DFT results

[PET-MAD-S 1.6 (machine-learned potential)] Sb4SSe5 in C2/m, (001) biaxial strain, ε = -2.4%: average volume per atom = 28.0 Å³/atom